{"compound": "VAs", "space_group": "I4_1md", "method": "r2SCAN", "plasma frequency [eV]": 1.34, "rms band velocity at the Fermi level [×10⁵ m/s]": 2.67, "λ × ρ_0 [×10⁻¹⁶ Ω m²]": 84.7, "plasma frequency along the direction where it is lowest [eV]": 0.78, "maximum Drude plasma frequency [eV]": 1.55, "product of resistivity and electron mean free path along the most favourable axis [×10⁻¹⁶ Ω m²]": 66.2}
{"compound": "Sc3Pd4In", "space_group": "R-3m", "method": "r2SCAN", "plasma frequency [eV]": 4.26, "rms band velocity at the Fermi level [×10⁵ m/s]": 4.94, "λ × ρ_0 [×10⁻¹⁶ Ω m²]": 14.2, "plasma frequency along the direction where it is lowest [eV]": 4.20, "maximum Drude plasma frequency [eV]": 4.38, "product of resistivity and electron mean free path along the most favourable axis [×10⁻¹⁶ Ω m²]": 13.6}
{"compound": "TiVCu4In2", "space_group": "P4/mmm", "method": "r2SCAN", "plasma frequency [eV]": 1.61, "rms band velocity at the Fermi level [×10⁵ m/s]": 1.75, "λ × ρ_0 [×10⁻¹⁶ Ω m²]": 37.6, "plasma frequency along the direction where it is lowest [eV]": 1.55, "maximum Drude plasma frequency [eV]": 1.72, "product of resistivity and electron mean free path along the most favourable axis [×10⁻¹⁶ Ω m²]": 36.5}
{"compound": "HfZrIrPd", "space_group": "F-43m", "method": "r2SCAN", "plasma frequency [eV]": 5.32, "rms band velocity at the Fermi level [×10⁵ m/s]": 5.04, "λ × ρ_0 [×10⁻¹⁶ Ω m²]": 8.98}